DFT results

According to r2SCAN meta-GGA, ScF3 [No. 165] has a net magnetisation per formula unit of 0.00 μB.
According to r2SCAN meta-GGA, LiOsWO6 [No. 102] has a net magnetisation per formula unit of 0.00 μB.
At the r2SCAN meta-GGA level, MnFe2Co3 [No. 123] shows a net magnetisation per formula unit of 14.01 μB.
According to HSEsol, KHfO2F [No. 123] has a net magnetisation per formula unit of 0.00 μB.
At the r2SCAN meta-GGA level, Na2V2O5F2 [No. 15] shows a net magnetisation per formula unit of 0.00 μB.
At the r2SCAN meta-GGA level, AgMnF5 [C2/c] shows a net magnetisation per formula unit of 3.00 μB.
At the DFT (PBEsol) level, Ca2LuBe2Si3 [No. 63] shows a net magnetisation per formula unit of 0.00 μB.
According to r2SCAN meta-GGA, RuO2 [P42/mnm] has a net magnetisation per formula unit of 0.00 μB.
At the r2SCAN meta-GGA level, Pd3Te2 [No. 230] shows a net magnetisation per formula unit of 0.00 μB.
According to r2SCAN meta-GGA, Mg3Nb2O8 [No. 12] has a net magnetisation per formula unit of 0.00 μB.
According to DFT (PBEsol), TiAlO3 [No. 160] (remark: another spin order may be lower) has a net magnetisation per formula unit of 1.0 μB.
According to r2SCAN+rVV10, CsI2Cl5 [No. 11] has a net magnetisation per formula unit of 0.00 μB.
According to r2SCAN meta-GGA, RbPd5Sb3 [No. 63] has a net magnetisation per formula unit of 0.00 μB.
At the GAM level, CaLa2CoO6 [No. 148] shows a net magnetisation per formula unit of 1.0 μB.
According to PBEsol+SOC, ReF6 [No. 148] (remark: another spin order may be lower) has a net magnetisation per formula unit of 0.92 μB.
According to r2SCAN meta-GGA, Ta2V3Cu [No. 194] has a net magnetisation per formula unit of 0.00 μB.